First-principles data

Sr3Ca4Sn3N2 (space group Cmmm) | r2SCAN | absorption of a small sphere in water (400 to 700 nm) 13 μm²/μm³ | absorption of a small sphere in water (700 to 1350 nm) 3.4 μm²/μm³
Ba2Pt4Zn3Sn (space group P-4m2) | r2SCAN | absorption of a small sphere in water (400 to 700 nm) 24 μm²/μm³ | absorption of a small sphere in water (700 to 1350 nm) 5.2 μm²/μm³
HfRh4Zn2Ga (space group P4/mmm) | r2SCAN | absorption of a small sphere in water (400 to 700 nm) 12 μm²/μm³ | absorption of a small sphere in water (700 to 1350 nm) 5.0 μm²/μm³
Sc5Ru4Al (space group P4/mmm) | r2SCAN | absorption of a small sphere in water (400 to 700 nm) 13 μm²/μm³ | absorption of a small sphere in water (700 to 1350 nm) 9.8 μm²/μm³
Pd6AlSn (space group P4/mmm) | r2SCAN | absorption of a small sphere in water (400 to 700 nm) 13 μm²/μm³ | absorption of a small sphere in water (700 to 1350 nm) 3.6 μm²/μm³
Ba3Pd4P4 (space group Pmmm) | r2SCAN | absorption of a small sphere in water (400 to 700 nm) 16 μm²/μm³ | absorption of a small sphere in water (700 to 1350 nm) 9.9 μm²/μm³
Zr4Au3 (space group I4/mmm) | r2SCAN | absorption of a small sphere in water (400 to 700 nm) 13 μm²/μm³ | absorption of a small sphere in water (700 to 1350 nm) 4.7 μm²/μm³
CrFe3 (space group Immm) | r2SCAN | absorption of a small sphere in water (400 to 700 nm) 9.6 μm²/μm³ | absorption of a small sphere in water (700 to 1350 nm) 4.0 μm²/μm³
Ba2GaBi5 (space group I4mm) | r2SCAN+rVV10 | absorption of a small sphere in water (400 to 700 nm) 13 μm²/μm³ | absorption of a small sphere in water (700 to 1350 nm) 4.6 μm²/μm³
ScVSn (space group P4/nmm) | r2SCAN | absorption of a small sphere in water (400 to 700 nm) 14 μm²/μm³ | absorption of a small sphere in water (700 to 1350 nm) 4.9 μm²/μm³
niobium ditelluride (space group R3m) | r2SCAN+rVV10 | absorption of a small sphere in water (400 to 700 nm) 7.2 μm²/μm³ | absorption of a small sphere in water (700 to 1350 nm) 3.4 μm²/μm³
LaCu2InSn (space group P4/nmm) | r2SCAN | absorption of a small sphere in water (400 to 700 nm) 18 μm²/μm³ | absorption of a small sphere in water (700 to 1350 nm) 8.1 μm²/μm³
Rh4PtZn5 (space group P4/mmm) | r2SCAN | absorption of a small sphere in water (400 to 700 nm) 19 μm²/μm³ | absorption of a small sphere in water (700 to 1350 nm) 6.8 μm²/μm³
Ba7Ge3N2 (space group Cmmm) | r2SCAN | absorption of a small sphere in water (400 to 700 nm) 15 μm²/μm³ | absorption of a small sphere in water (700 to 1350 nm) 4.0 μm²/μm³
RhIrPdPt (space group R3m) | r2SCAN | absorption of a small sphere in water (400 to 700 nm) 9.1 μm²/μm³ | absorption of a small sphere in water (700 to 1350 nm) 1.8 μm²/μm³
Sr2Ca2In2N (space group I41/amd) | r2SCAN | absorption of a small sphere in water (400 to 700 nm) 21 μm²/μm³ | absorption of a small sphere in water (700 to 1350 nm) 4.6 μm²/μm³